At the HSE06 level, Ta3AgAu2 (C2/m) shows a density of states within about 0.4 eV of the Fermi energy of 0.570 states/eV per atom, a polycrystalline shear modulus in the Voigt-Reuss-Hill approximation of 75.36 GPa, a Young's modulus E in the Hill approximation of 200.4 GPa, a Γ-point frequency of the computational cell's topmost phonon branch of 169.1 cm^-1, an alloy formation enthalpy from the P4/mmm parent compounds TaAu and TaAg of -13.73 meV per atom and an isotropic Poisson ratio (VRH) of 0.330. According to rev-vdW-DF2, a neutral Si vacancy in Pt2GaSi (P21/m) (32-atom cell) has a density of states within about 0.4 eV of the Fermi energy of 0.312 states/eV per atom.